Simulation summary

With r²SCAN+rVV10, we obtain for In4GeTe5 [#87] a density ρ of 6.71 g/cm^3, an E_hull (compound itself excluded from the hull) of 78 meV per atom, an energy of cohesion of 3.03 eV per atom and a D(E_F) of 0.42 per eV per atom.

Calculations on LaPd2PtGe [I4mm] with r²SCAN yield a shear elastic modulus of 42.7 GPa, a modulus of elasticity in tension of 116 GPa, a Poisson's ratio of 0.35, a density ρ of 10.7 g/cm^3, an inverse volume compressibility of 130 GPa and a universal anisotropy of 0.12.